Computed values

KPdAs3 (space group Cmcm) was studied in HSEsol, where its conventional cell volume (20 atoms) equals 652.0 Å³ and its volume per atom equals 32.60 Å³.
Within r2SCAN, PtNi3S6 (space group R3) is found to have a cell volume V (hexagonal axes) of 464.8 Å³, a number of formula units Z of 3 and a volume per atom of 15.49 Å³.
HfSiPS2 (space group P-3m1) was studied in r²SCAN+rVV10, where its cell volume V (Z = 2) equals 214.7 Å³.
Within HISS, TaRuAu (space group I4mm) is found to have a unit cell volume (Z = 2) of 96.54 Å³ and a volume per atom of 16.09 Å³.